Calculated properties

[PBEsol+DMFT] Pd3Ag intermetallic (R-3m): electronic heat capacity coefficient γ = 12.248 mJ/(mol K²)
[PBEsol+DMFT] scandium nickel carbide (ScNiC2) (Amm2): electronic heat capacity coefficient γ = 3.792 mJ/(mol K²)
[PBEsol+DMFT] Co2PdNi4 intermetallic (I4mm): electronic heat capacity coefficient γ = 149.38 mJ/(mol K²)
[PBEsol+DMFT] WCr (P4/nmm), (001) surface, 6.0 Å film: electronic heat capacity coefficient γ = 7.986 mJ/(mol K²)
[PBEsol+DMFT] V2Zn5Fe intermetallic (C222): electronic heat capacity coefficient γ = 30.216 mJ/(mol K²)
[PBEsol+DMFT] CdNi intermetallic (R-3m): electronic heat capacity coefficient γ = 7.226 mJ/(mol K²)
[PBEsol+DMFT] CaNbIr2Al intermetallic (I-4m2), (100) facet, 6.2 Å thick film: electronic heat capacity coefficient γ = 11.205 mJ/(mol K²)
[PBEsol+DMFT] corundum-type V2O3, -2.4% equibiaxial strain in (10-10): electronic heat capacity coefficient γ = 77.75 mJ/(mol K²)
[PBEsol+DMFT] Zr5RuAl4 intermetallic (P4/mmm): electronic heat capacity coefficient γ = 19.63 mJ/(mol K²)
[PBEsol+DMFT] TaCoNiGa intermetallic (F-43m): electronic heat capacity coefficient γ = 12.788 mJ/(mol K²)
[PBEsol+DMFT] RbMoTeO6 (P312): electronic heat capacity coefficient γ = 7.650 mJ/(mol K²)
[PBEsol+DMFT] V2CuCS2 (P3m1): electronic heat capacity coefficient γ = 8.238 mJ/(mol K²)